Simulation summary

r2SCAN+rVV10 gives Na3ThBr7 (space group Cm) a mean Bader effective charge Q_B of Na of 0.88 e, a mean Bader effective charge Q_B of Th of 2.48 e and a mean Bader effective charge Q_B of Br of -0.73 e. r2SCAN gives EuNpO4 (space group C2/c, No. 15) a Np–O nearest-neighbor distance of 1.98 Å and a Eu–O nearest-neighbor distance of 2.38 Å. r2SCAN+rVV10 gives PbSn2I6 (space group R-3m, No. 166) an in-plane (ab) electron effective mass of 0.28 m_e and a m_e*[001] of 9.9 m_e. r2SCAN predicts that Pt3Cu4Au (space group I4/mmm, No. 139) has a N(E_F) of 0.36 per eV per atom. r2SCAN predicts that Mg2Pt2Ga (space group C2/c, No. 15) has a 5d-projected electron count per Pt site in the occupied bands of 9.2, a Pt 5d-band center vs. E_F (occupied states) of -3.58 eV, a 4s-projected electron count per Ga site in the occupied bands of 1.4, a Ga 4s-band center vs. E_F (occupied states) of -6.79 eV, a 4p-projected electron count per Ga site in the occupied bands of 2.7 and a Ga 4p-band center vs. E_F (occupied states) of -3.68 eV. PBEsol gives In2PtAg (space group P4/mmm) (remark: without LO-TO splitting) a highest phonon wavenumber at q = 0 (without LO–TO splitting) of 162 cm-1. r2SCAN predicts that Cs3K2TcO6 (space group C2/m, No. 12) has a volume per atom of 19 Å³/atom. r2SCAN+rVV10 gives Ba2Ca2BiSbN (space group I4mm) a V_zz at the N nucleus of 0.98 ×10²¹ V/m², an electric field gradient asymmetry η at the nitrogen nucleus of 0.00, a size of the N NMR quadrupolar coupling C_Q of 0.486 MHz and a highest NQR transition frequency for N of 0.364 MHz. r2SCAN gives EuRh6Si4 (space group P-6m2) a V_zz at the Eu nucleus of -6.53 ×10²¹ V/m², an electric field gradient asymmetry η at the europium nucleus of 0.00, a size of the Eu NMR quadrupolar coupling C_Q of 142 MHz and a highest NQR transition frequency for Eu of 42.7 MHz. r2SCAN+rVV10 predicts that ThGe (100)/VN (100) has a work of separation W_sep of 1.62 J/m^2, a shortest film–substrate distance of 2.45 Å and a Φ(ThGe) − Φ(VN) of 0.12 eV. r2SCAN predicts that YMgPt4Si2 (space group Amm2, No. 38) has a mean imaginary dielectric constant ε₂ due to interband transitions at wavelengths of 800 to 2500 nm of 24. r2SCAN gives Ra3Sc2UO9 (space group P-3m1, No. 164) a 2p-projected electron count per O site in the occupied bands of 5.0 and a band center ε_2p − E_VBM of occupied O states of -1.78 eV. r2SCAN gives the (101) facet of Ag5Se4 (space group I4/m, No. 87) (11.8 Å film) a calculated band gap of 0.0 eV. r2SCAN predicts that the (Zn_{Ga}–Be_{Ga}) defect complex in monoclinic gallia (remark: the host may rearrange around Be_Ga–Zn_Ga(+1)) has a (+1/0) level relative to the valence band maximum of -0.04 eV. r2SCAN predicts that Ba2RhIn (space group Amm2, No. 38) has a V_zz at the Rh nucleus of 4.97 ×10²¹ V/m², an electric field gradient asymmetry η at the rhodium nucleus of 0.93, a V_zz at the In nucleus of 13.9 ×10²¹ V/m², an electric field gradient asymmetry η at the indium nucleus of 0.22, a size of the In NMR quadrupolar coupling C_Q of 260 MHz and a highest NQR transition frequency for In of 43.2 MHz. r2SCAN+rVV10 gives GeAsTe3 (space group P21/m, No. 11) an imaginary dielectric function ε_2 (interband only) at 0.5 eV of 29, an imaginary dielectric function ε_2 (interband only) at 0.75 eV of 25, an imaginary dielectric function ε_2 (interband only) at 1 eV of 18, an imaginary dielectric function ε_2 (interband only) at 1.25 eV of 19, an imaginary dielectric function ε_2 (interband only) at 1.5 eV of 22 and an imaginary dielectric function ε_2 (interband only) at 2 eV of 30. r2SCAN predicts that Er2Be2GeO7 (space group P-421m, No. 113) has a conduction-band density-of-states effective mass of 0.48 m_e, an effective density of states at the conduction band edge at room temperature of 8.3e+18 cm^-3 and a CB1–CB2 separation of 1.04 eV. r2SCAN predicts that ScCuCd2 (space group I4/mmm, No. 139) has a bulk modulus of 78 GPa. r2SCAN+rVV10 predicts that the (010) facet of Ba4Fe3Se10 (space group P21/c, No. 14) (outermost layer Se, subsurface a half layer of Fe, Se, Se, Ba, Ba and Fe, from the bulk band edges) has a CBM depth below vacuum of 4.3 eV. r2SCAN shifted to the HSE06 gap gives BaCeW2N6 (space group Amm2) a calculated blueshift of the absorption onset from the bandgap of 0.43 eV, an E_onset (direct absorption, α = 10/μm) of 1.58 eV, an optical absorption coefficient for vertical transitions at a wavelength of 589 nm of 29 per μm and an ideal solar cell efficiency η (thickness L = 0.5 μm, direct absorption) of 16.6 %. r2SCAN predicts that 2H delafossite copper indium oxide has a calculated lowest direct bandgap of 1.18 eV. r2SCAN predicts that Hf2FeRh (space group P4/mmm, No. 123) has a mean imaginary dielectric constant ε₂ due to interband transitions at wavelengths of 800 to 2500 nm of 30. r2SCAN gives MgZrNi4 (space group F-43m, No. 216) a modulus of rigidity of 78 GPa and an elastic modulus (E) of 202 GPa. r2SCAN predicts that La4Ti9Si4O30 (space group C2/m) has a highest magnetic moment on any atom of 0.68 μ_B, a magnetization of 0.00 T, an absolute value of the spin polarization at E_F of 0.00 % and a min(E_non-FM) − E_FM of -9 meV per magnetic atom. r2SCAN gives Sc3Zn2In4 (space group C2/m, No. 12) a formation energy from the elements of -0.4 eV/atom. r2SCAN+rVV10 predicts that P-31m Ta2N(11-2-1) on Fm-3m Al(111) has a work of separation W_sep of 3.15 J/m^2, a shortest film–substrate distance of 2.66 Å and a Φ(Ta2N) − Φ(Al) of 0.212 eV. r2SCAN shifted to the HSE06 gap predicts that LaCeCu2O2Te2 (space group P4mm) has a calculated blueshift of the absorption onset from the bandgap of 0.02 eV, an E_onset (direct absorption, α = 10/μm) of 3.52 eV, an optical absorption coefficient for vertical transitions at a wavelength of 589 nm of 0.00 per μm and an ideal solar cell efficiency η (thickness L = 0.5 μm, direct absorption) of 12.8 %. r2SCAN+rVV10 gives the (010) surface of Nb3B4 (space group Immm) (6.6 Å film) a work function Φ of 4.5 eV. Measurements on Nb3B4 (Immm) find a work function of 3.89 eV (298 K). r2SCAN predicts that MgAg3Al2 (space group P63/mmc, No. 194) has a modulus of rigidity of 19.9 GPa, an elastic modulus (E) of 55.2 GPa, a Poisson ratio (ν) of 0.39, a density of 6.48 g/cm³, a hydrostatic bulk modulus of 76.4 GPa and an A^U of 2.4. HSE06 gives double perovskite La2ZnIrO6 a calculated band gap of 1.4 eV. r2SCAN predicts that CaMgSi (space group P-62m) has a convex hull distance ΔE_hull of 13 meV per atom, an atomisation energy per atom of 3.31 eV/atom and a density of 2.26 g/cm³. HSE06+SOC predicts that holes in La3BiO3 (space group C2/m, No. 12) has a peak τ-scaled power factor σS²/τ at room temperature under the constraint abs(S) ≥ 100 μV K⁻¹ of 14 ×10¹⁰ W/(m K² s).